| Compound | Symmetry | Case | Method | Remark | Defect formation enthalpy with the Fermi energy at midgap [eV] |
|---|---|---|---|---|---|
| Cu2Al2SeS3 | C2 | Nd on Cu's site, in the growth that favours it most | r²SCAN with HSE06 band edges | - | 3.52 |
| KC3O4N3 | C2/m | S on O's site, site 8j at 0.19 0.25 0.69, in equilibrium with the phases into which the crystal would decompose | r²SCAN with HSE06 band edges | further charges may be stable | 0.37 |
| BaSe$_{3}$ | P$\bar{4}$2$_{1}$m | barium vacancy defect (v$_{\mathrm{Ba}}$), at the chemical potential limit most favorable to the defect | r²SCAN+rVV10 with HSE06 band edges | further charges may be stable | 1.00 |
| AgHg$_{2}$BS$_{4}$ | Pmn2$_{1}$ | sulfur vacancy defect (v$_{\mathrm{S}}$), Wyckoff position 4b at (0.21, 0.68, 0.58), most favourable chemical potential limit for the defect | r²SCAN with HSE06 band edges | further charges may be stable | 0.34 |
| Cd$_{3}$Te$_{2}$Se | Cc | tellurium-on-cadmium antisite (Te$_{\mathrm{Cd}}$), 4a position (0.0, 0.24, 0.52), optimal growth conditions for forming this defect | r²SCAN+rVV10 with HSE06 band edges | - | 1.67 |
| Ca$_{2}$Ta$_{2}$O$_{7}$ | C2/m | oxygen vacancy defect (v$_{\mathrm{O}}$), 4i, frac. coords. 0.43 0 0.71, growth conditions minimizing the defect's E$_{form}$ | r²SCAN with HSE06 band edges | - | 1.12 |
| TmOI | P4/nmm | iodine vacancy defect (v$_{\mathrm{I}}$), at the chemical potential limit most favorable to the defect | r²SCAN+rVV10 with HSE06 band edges | - | -0.18 |
| ThNF | R-3m | interstitial Th, in the growth that favours it most | r²SCAN with HSE06 band edges | further charges may be stable | 4.92 |